DFT results

intermetallic Y5Cu2Ga (I4/mcm) / r²SCAN / convex hull distance ΔE_hull 40 meV/atom / cohesive energy 4.19 eV/atom / DOS at EF 1.17 per eV per atom / band value of the electronic specific heat coefficient 22.08 mJ/(mol K²) / crystal density 5.44 g/cm³
intermetallic La2Au5Zn5 (Pmmm) / r²SCAN / convex hull distance ΔE_hull 30 meV/atom / cohesive energy 3.25 eV/atom / DOS at EF 0.54 per eV per atom / band value of the electronic specific heat coefficient 15.2 mJ/(mol K²) / crystal density 11.3 g/cm³ / energy of formation including the spin-orbit interaction -0.566 eV/atom
Li2AgGe (lithium silver germanide) (R-3m) / r²SCAN / convex hull distance ΔE_hull 0.0 meV/atom / cohesive energy 2.80 eV/atom / DOS at EF 0.14 per eV per atom / band value of the electronic specific heat coefficient 1.32 mJ/(mol K²) / crystal density 5.31 g/cm³
intermetallic SrIrPtAl5 (Imm2) / r²SCAN / convex hull distance ΔE_hull 32 meV/atom / cohesive energy 4.88 eV/atom / DOS at EF 0.39 per eV per atom / band value of the electronic specific heat coefficient 7.36 mJ/(mol K²) / crystal density 6.66 g/cm³ / energy of formation including the spin-orbit interaction -0.805 eV/atom
Pd4Ge (palladium germanide) (Cmmm) / r²SCAN / convex hull distance ΔE_hull 29 meV/atom / cohesive energy 4.39 eV/atom / DOS at EF 0.38 per eV per atom / band value of the electronic specific heat coefficient 4.45 mJ/(mol K²) / crystal density 10.47 g/cm³
intermetallic LaPdAu3 (P2_1/m) / r²SCAN / convex hull distance ΔE_hull 99 meV/atom / cohesive energy 4.29 eV/atom / DOS at EF 0.36 per eV per atom / band value of the electronic specific heat coefficient 4.20 mJ/(mol K²) / crystal density 13.37 g/cm³ / energy of formation including the spin-orbit interaction -0.629 eV/atom
CsBaO4 (I4_1/amd) / r²SCAN / convex hull distance ΔE_hull 62 meV/atom / cohesive energy 3.81 eV/atom / DOS at EF 0.47 per eV per atom / band value of the electronic specific heat coefficient 6.60 mJ/(mol K²) / crystal density 4.57 g/cm³
intermetallic LaPt2Al2 (P4/nmm) / r²SCAN / convex hull distance ΔE_hull 13 meV/atom / cohesive energy 5.69 eV/atom / DOS at EF 0.75 per eV per atom / band value of the electronic specific heat coefficient 8.85 mJ/(mol K²) / crystal density 9.93 g/cm³ / energy of formation including the spin-orbit interaction -1.183 eV/atom
AlZn2CuIr2Zr3 (Amm2) / r²SCAN / convex hull distance ΔE_hull 17 meV/atom / cohesive energy 5.34 eV/atom / DOS at EF 0.57 per eV per atom / band value of the electronic specific heat coefficient 12.06 mJ/(mol K²) / crystal density 9.66 g/cm³ / energy of formation including the spin-orbit interaction -0.697 eV/atom
YPd5As (yttrium palladium arsenide) (P4/mmm) / r²SCAN / convex hull distance ΔE_hull 0.0 meV/atom / cohesive energy 4.65 eV/atom / DOS at EF 0.30 per eV per atom / band value of the electronic specific heat coefficient 4.97 mJ/(mol K²) / crystal density 9.77 g/cm³
AlGaFe2Mn2W2 (P-4m2) / r²SCAN / convex hull distance ΔE_hull 129 meV/atom / cohesive energy 4.80 eV/atom / DOS at EF 0.29 per eV per atom / band value of the electronic specific heat coefficient 5.44 mJ/(mol K²) / crystal density 10.76 g/cm³ / energy of formation including the spin-orbit interaction -0.019 eV/atom
NaCl-type DySe / r²SCAN / convex hull distance ΔE_hull 0.0 meV/atom / DOS at EF 0.47 per eV per atom / band value of the electronic specific heat coefficient 2.20 mJ/(mol K²) / crystal density 8.52 g/cm³